Simulation summary

We ran DFT-HSE06 on Ta8In (I4/mmm) and found that its cell volume is 332.7 Å³, its number of atoms in the cell is 18 and its volume per atom is 18.49 Å³.
We ran vdW-DF-cx on MgGe3Zn2O6 (P3m1, trigonal) and found that its cell volume is 171.1 Å³, its number of atoms in the cell is 12 and its volume per atom is 14.26 Å³.
We ran DFT-PBEsol on the scandium indium nitride Sc2InN3 (C2/m, monoclinic) and found that its cell volume is 280.1 Å³ and its number of atoms in the cell is 24.
When Au2WS4 (P-42m) is calculated with PBE+D3(BJ), the volume of the conventional unit cell (Z = 1) is 168.1 Å³.
We ran PET-MAD-S 1.6 (machine-learned potential) on ordered Hf0.5Zr0.5O2 (I41/a, tetragonal) and found that its unit-cell volume (24 atoms) is 269.0 Å³ and its volume per atom is 11.21 Å³.
When ZnB12C2 (Imma, orthorhombic) is calculated with DFT-r2SCAN, the cell volume V is 433.2 Å³ and the number of atoms in the cell is 60.
When HfZr (Pmmm) is calculated with DFT-r2SCAN, the volume of the unit cell is 135.6 Å³ and the number of formula units Z is 3.
We ran PW91 on TaWGeSi3 (Amm2) and found that its unit cell volume is 176.7 Å³ and its number of atoms in the cell is 12.
We ran DFT-HSE06 on Th2N2Te (I4/mmm) and found that its unit-cell volume is 219.3 Å³ and its number of formula units Z is 2.
When Sn3Zr2SSe9 (P3m1, trigonal) is calculated with rev-vdW-DF2, the volume of the unit cell is 383.0 Å³ and the number of atoms in the cell is 15.
We ran PET-OMat-S (machine-learned potential) on SiCP2 (Pmn21, orthorhombic) and found that its unit cell volume (8 atoms) is 121.2 Å³.
We ran DFT-HSE06 on the rubidium potassium aluminum fluoride Rb2KAlF6 (P-3m1, trigonal) and found that its volume of the unit cell (Z = 1) is 213.2 Å³.
We ran TPSS on BFN (Pmm2, orthorhombic) (remark: not the ground state) and found that its unit cell volume (Z = 1) is 135.8 Å³.
When CuTaWO7 (P-1) is calculated with r²SCAN+rVV10, the conventional cell volume (Z = 2) is 219.8 Å³.
We ran PET-MAD-S 1.6 (machine-learned potential) on zirconium orthosilicate (Cmmm, orthorhombic) and found that its volume of the unit cell (12 atoms) is 123.2 Å³ and its volume per atom is 10.27 Å³.
We ran r²SCAN+U on the cobalt uranium oxide Co4U2O9 (P3c1, trigonal) and found that its unit cell volume is 365.4 Å³ and its number of atoms in the cell is 30.
We ran DFT-r2SCAN on KCu4AsS4 (P21) and found that its cell volume V (20 atoms) is 387.0 Å³.
We ran DFT-r2SCAN on the rubidium silver rhodium fluoride Rb2AgRhF6 (Fm-3m, cubic) and found that its conventional cell volume is 652.7 Å³ and its number of atoms in the cell is 40.
We ran DFT-PBEsol on the magnesium mercury zinc telluride MgHg2ZnTe4 (P-4m2, tetragonal) and found that its unit-cell volume is 260.1 Å³ and its number of formula units Z is 1.
We ran r²SCAN+rVV10 on the lithium thallium sulfide Li10Tl2S7 (P3m1, trigonal) and found that its unit cell volume (Z = 1) is 344.8 Å³.
When YV2Ga2 (I4/mmm) is calculated with DFT-PBEsol, the volume of the conventional unit cell (10 atoms) is 170.2 Å³.
When lithium tetrabromozincate (Pmn21, orthorhombic) is calculated with r²SCAN+rVV10, the volume of the unit cell (14 atoms) is 372.0 Å³ and the volume per atom is 26.57 Å³.
When Ga2SeS (P3m1, trigonal) is calculated with DFT (LDA), the unit cell volume is 176.9 Å³ and the number of formula units Z is 2.
When the strontium yttrium gold oxide Sr2YAuO6 (Fm-3m, cubic) is calculated with MACE-MPA-0 (machine-learned potential), the unit-cell volume is 581.5 Å³ and the number of atoms in the cell is 40.